First-principles data

SnAl3IrY3Ge in P-6 / r²SCAN / energy above hull (E_hull): 33 meV/atom / cohesive energy per atom: 5.07 eV/atom / electronic density of states at the Fermi level N(EF): 0.24 per eV per atom / bare electronic specific heat coefficient γ: 5.04 mJ/(mol K²) / density ρ: 6.51 g/cm³ / DFT+SOC formation energy: -0.913 eV/atom
BaPt4Sn4 in P42/n / r²SCAN / energy above hull (E_hull): 69 meV/atom / cohesive energy per atom: 4.88 eV/atom / electronic density of states at the Fermi level N(EF): 0.32 per eV per atom / bare electronic specific heat coefficient γ: 6.84 mJ/(mol K²) / density ρ: 10.55 g/cm³ / DFT+SOC formation energy: -0.647 eV/atom
Ru2MnHf in P4/mmm / r²SCAN / energy above hull (E_hull): 16 meV/atom / cohesive energy per atom: 6.02 eV/atom / electronic density of states at the Fermi level N(EF): 0.45 per eV per atom / bare electronic specific heat coefficient γ: 4.24 mJ/(mol K²) / density ρ: 11.87 g/cm³ / DFT+SOC formation energy: -0.481 eV/atom
UMn2Na2Se6 in C2/m / r2SCAN+rVV10 / energy above hull (E_hull): 19 meV/atom / cohesive energy per atom: 4.03 eV/atom / electronic density of states at the Fermi level N(EF): 0.18 per eV per atom / bare electronic specific heat coefficient γ: 4.6 mJ/(mol K²) / density ρ: 5.39 g/cm³ / DFT+SOC formation energy: -1.181 eV/atom
HfZrAuZn in Amm2 / r²SCAN / energy above hull (E_hull): 71 meV/atom / cohesive energy per atom: 4.63 eV/atom / electronic density of states at the Fermi level N(EF): 0.83 per eV per atom / bare electronic specific heat coefficient γ: 7.84 mJ/(mol K²) / density ρ: 11.49 g/cm³ / DFT+SOC formation energy: -0.420 eV/atom
Ga3MgBa3 in P63/mmc / r²SCAN / energy above hull (E_hull): 85 meV/atom / cohesive energy per atom: 2.69 eV/atom / electronic density of states at the Fermi level N(EF): 0.44 per eV per atom / bare electronic specific heat coefficient γ: 7.28 mJ/(mol K²) / density ρ: 4.53 g/cm³
Al2Zn3 in P21/m / r²SCAN / energy above hull (E_hull): 34 meV/atom / cohesive energy per atom: 2.29 eV/atom / electronic density of states at the Fermi level N(EF): 0.27 per eV per atom / bare electronic specific heat coefficient γ: 3.20 mJ/(mol K²) / density ρ: 5.50 g/cm³
Ni2CaGeAs in I4mm / r²SCAN / energy above hull (E_hull): 14 meV/atom / cohesive energy per atom: 4.29 eV/atom / electronic density of states at the Fermi level N(EF): 0.60 per eV per atom / bare electronic specific heat coefficient γ: 7.10 mJ/(mol K²) / density ρ: 6.22 g/cm³
Co5MoTi6 in Immm / r²SCAN / energy above hull (E_hull): 10 meV/atom / cohesive energy per atom: 5.13 eV/atom / electronic density of states at the Fermi level N(EF): 0.50 per eV per atom / bare electronic specific heat coefficient γ: 14.3 mJ/(mol K²) / density ρ: 6.86 g/cm³
Rh6Ni2Mo in C2/m / r²SCAN / energy above hull (E_hull): 51 meV/atom / cohesive energy per atom: 5.36 eV/atom / electronic density of states at the Fermi level N(EF): 1.02 per eV per atom / bare electronic specific heat coefficient γ: 21.69 mJ/(mol K²) / density ρ: 11.58 g/cm³
PdTbGe2 in Immm / r²SCAN / energy above hull (E_hull): 3 meV/atom / electronic density of states at the Fermi level N(EF): 0.33 per eV per atom / bare electronic specific heat coefficient γ: 3.08 mJ/(mol K²) / density ρ: 8.83 g/cm³
Al3Ni2Ta in P4/mmm / r²SCAN / energy above hull (E_hull): 46 meV/atom / cohesive energy per atom: 5.23 eV/atom / electronic density of states at the Fermi level N(EF): 0.36 per eV per atom / bare electronic specific heat coefficient γ: 5.10 mJ/(mol K²) / density ρ: 7.90 g/cm³ / DFT+SOC formation energy: -0.558 eV/atom
Ga2Rh4VSc in P4/mmm / r²SCAN / energy above hull (E_hull): 20 meV/atom / cohesive energy per atom: 5.33 eV/atom / electronic density of states at the Fermi level N(EF): 0.53 per eV per atom / bare electronic specific heat coefficient γ: 10.00 mJ/(mol K²) / density ρ: 9.43 g/cm³
Mo2W5Nb in I4/mmm / r²SCAN / energy above hull (E_hull): 24 meV/atom / cohesive energy per atom: 7.22 eV/atom / electronic density of states at the Fermi level N(EF): 0.42 per eV per atom / bare electronic specific heat coefficient γ: 7.92 mJ/(mol K²) / density ρ: 15.58 g/cm³ / DFT+SOC formation energy: -0.021 eV/atom
BiTlK2 in Pbcm / r2SCAN+rVV10 / energy above hull (E_hull): 0.0 meV/atom / cohesive energy per atom: 2.09 eV/atom / electronic density of states at the Fermi level N(EF): 0.32 per eV per atom / bare electronic specific heat coefficient γ: 3.00 mJ/(mol K²) / density ρ: 5.44 g/cm³ / DFT+SOC formation energy: -0.432 eV/atom
GaIrY in Pnma / r²SCAN / energy above hull (E_hull): 10 meV/atom / cohesive energy per atom: 5.63 eV/atom / electronic density of states at the Fermi level N(EF): 0.67 per eV per atom / bare electronic specific heat coefficient γ: 4.74 mJ/(mol K²) / density ρ: 10.24 g/cm³ / DFT+SOC formation energy: -0.924 eV/atom
Pt4Fe3W2 in C2/m / r²SCAN / energy above hull (E_hull): 93 meV/atom / cohesive energy per atom: 6.04 eV/atom / electronic density of states at the Fermi level N(EF): 0.38 per eV per atom / bare electronic specific heat coefficient γ: 8.10 mJ/(mol K²) / density ρ: 17.05 g/cm³ / DFT+SOC formation energy: -0.179 eV/atom
Bi3OSe3 in P63/m / r2SCAN+rVV10 / energy above hull (E_hull): 122 meV/atom / cohesive energy per atom: 3.19 eV/atom / electronic density of states at the Fermi level N(EF): 0.21 per eV per atom / bare electronic specific heat coefficient γ: 3.50 mJ/(mol K²) / density ρ: 7.46 g/cm³ / DFT+SOC formation energy: -0.451 eV/atom
Y4AsTeSe2 in P2/m / r2SCAN+rVV10 / energy above hull (E_hull): 36 meV/atom / cohesive energy per atom: 5.43 eV/atom / electronic density of states at the Fermi level N(EF): 0.38 per eV per atom / bare electronic specific heat coefficient γ: 7.20 mJ/(mol K²) / density ρ: 5.89 g/cm³ / DFT+SOC formation energy: -1.889 eV/atom
Np2KSe6 in Immm / r2SCAN+rVV10 / energy above hull (E_hull): 0.0 meV/atom / cohesive energy per atom: 4.40 eV/atom / electronic density of states at the Fermi level N(EF): 0.40 per eV per atom / bare electronic specific heat coefficient γ: 8.46 mJ/(mol K²) / density ρ: 6.54 g/cm³ / DFT+SOC formation energy: -1.373 eV/atom
K2MnSb2Se6 in C2/m / r2SCAN+rVV10 / energy above hull (E_hull): 65 meV/atom / cohesive energy per atom: 3.18 eV/atom / electronic density of states at the Fermi level N(EF): 0.46 per eV per atom / bare electronic specific heat coefficient γ: 12.0 mJ/(mol K²) / density ρ: 4.48 g/cm³ / DFT+SOC formation energy: -0.709 eV/atom
LaFe2In in Pmma / r²SCAN / energy above hull (E_hull): 159 meV/atom / cohesive energy per atom: 4.09 eV/atom / electronic density of states at the Fermi level N(EF): 0.78 per eV per atom / bare electronic specific heat coefficient γ: 7.40 mJ/(mol K²) / density ρ: 7.32 g/cm³
ScTaRu2 in Fm-3m / r²SCAN / energy above hull (E_hull): 0.0 meV/atom / cohesive energy per atom: 6.82 eV/atom / electronic density of states at the Fermi level N(EF): 0.10 per eV per atom / bare electronic specific heat coefficient γ: 0.92 mJ/(mol K²) / density ρ: 11.22 g/cm³ / DFT+SOC formation energy: -0.683 eV/atom
ZnCu2NiY in Imm2 / r²SCAN / energy above hull (E_hull): 81 meV/atom / cohesive energy per atom: 3.84 eV/atom / electronic density of states at the Fermi level N(EF): 0.52 per eV per atom / bare electronic specific heat coefficient γ: 6.15 mJ/(mol K²) / density ρ: 7.21 g/cm³
In2Zr in I41/amd / r²SCAN / energy above hull (E_hull): 0.0 meV/atom / cohesive energy per atom: 3.90 eV/atom / electronic density of states at the Fermi level N(EF): 0.32 per eV per atom / bare electronic specific heat coefficient γ: 2.22 mJ/(mol K²) / density ρ: 8.02 g/cm³
CoPd5Pt6 in Immm / r²SCAN / energy above hull (E_hull): 9 meV/atom / cohesive energy per atom: 5.01 eV/atom / electronic density of states at the Fermi level N(EF): 1.15 per eV per atom / bare electronic specific heat coefficient γ: 32.5 mJ/(mol K²) / density ρ: 16.41 g/cm³ / DFT+SOC formation energy: -0.062 eV/atom
Sr6Ge5N2 in Pmmn / r²SCAN / energy above hull (E_hull): 0.0 meV/atom / cohesive energy per atom: 3.83 eV/atom / electronic density of states at the Fermi level N(EF): 0.11 per eV per atom / bare electronic specific heat coefficient γ: 3.5 mJ/(mol K²) / density ρ: 4.62 g/cm³
CuPtRhTi in F-43m / r²SCAN / energy above hull (E_hull): 24 meV/atom / cohesive energy per atom: 5.61 eV/atom / electronic density of states at the Fermi level N(EF): 0.28 per eV per atom / bare electronic specific heat coefficient γ: 2.68 mJ/(mol K²) / density ρ: 12.24 g/cm³ / DFT+SOC formation energy: -0.677 eV/atom
Ir2Mn in Cm / r²SCAN / energy above hull (E_hull): 46 meV/atom / cohesive energy per atom: 6.10 eV/atom / electronic density of states at the Fermi level N(EF): 0.64 per eV per atom / bare electronic specific heat coefficient γ: 4.56 mJ/(mol K²) / density ρ: 17.36 g/cm³ / DFT+SOC formation energy: -0.280 eV/atom
MgCa in Pm-3m / r²SCAN / energy above hull (E_hull): 18 meV/atom / cohesive energy per atom: 1.98 eV/atom / electronic density of states at the Fermi level N(EF): 0.78 per eV per atom / bare electronic specific heat coefficient γ: 3.68 mJ/(mol K²) / density ρ: 1.71 g/cm³
Ca2Zn16Al in R3m / r²SCAN / energy above hull (E_hull): 16 meV/atom / cohesive energy per atom: 1.86 eV/atom / electronic density of states at the Fermi level N(EF): 0.23 per eV per atom / bare electronic specific heat coefficient γ: 10.3 mJ/(mol K²) / density ρ: 6.35 g/cm³
AlAuAg in P-6m2 / r²SCAN / energy above hull (E_hull): 110 meV/atom / cohesive energy per atom: 3.46 eV/atom / electronic density of states at the Fermi level N(EF): 0.30 per eV per atom / bare electronic specific heat coefficient γ: 2.10 mJ/(mol K²) / density ρ: 10.91 g/cm³ / DFT+SOC formation energy: -0.178 eV/atom